{"compound": "rhombohedral Mg3In2S6", "space_group": "R3", "system": "electrons", "method": "HSE06 + spin-orbit coupling", "highest power factor over relaxation time (300 K) [×10¹⁰ W/(m K² s)]": 2.1, "highest power factor over relaxation time (600 K) [×10¹⁰ W/(m K² s)]": 5.8, "highest power factor over relaxation time (900 K) [×10¹⁰ W/(m K² s)]": 10}
{"compound": "monoclinic Sr3Al2As3P", "space_group": "C2", "system": "+1.2% strain applied along the [100] axis", "method": "BEEF-vdW", "volume [Å³/atom]": 27}
{"compound": "orthorhombic Ce2Si7", "space_group": "Cmmm", "system": "(1 1 0) face, film 22.8 angstroms in thickness", "method": "HSE", "calculated band gap [eV]": 0.0}
{"compound": "triclinic CsS3", "space_group": "P-1", "method": "r²SCAN+rVV10 shifted to the HSE06 gap", "calculated onset above band gap [eV]": 0.09, "onset of direct absorption at 10 per μm [eV]": 2.65, "direct absorption at 589 nm [per μm]": 0.00, "efficiency of an ideal solar cell 0.5 μm thick by direct absorption [%]": 12.1}
{"compound": "tetragonal erbium vanadate", "space_group": "I4_1/amd", "method": "r²SCAN", "static dielectric constant": 11}
{"compound": "monoclinic Ba2YZrO6", "space_group": "C2/m", "system": "neutral vacant O site (VO) (5-fold site), 30-atom simulation cell", "method": "GGA-PBEsol", "density of states within about 0.4 eV of the Fermi level [states/eV per atom]": 0.645}
{"compound": "monoclinic GeHfO4", "space_group": "P2_1/c", "method": "r²SCAN", "density [g/cm³]": 8.028, "mean distance to the nearest neighbour [Å]": 1.916, "lattice constant a [Å]": 5.499, "lattice constant b [Å]": 4.644, "lattice constant c [Å]": 5.489, "β of the conventional cell [°]": 111.6}
{"compound": "orthorhombic scandium sesquiselenide", "space_group": "Fddd", "system": "interstitial Be atom (Be_i)", "method": "a hydrogen-like model (on r²SCAN's band mass)", "remark": "a hydrogen-like estimate", "defect's donor level, below the conduction-band bottom [eV]": 0.02, "defect's deepest level, from the nearer band edge [eV]": 0.06}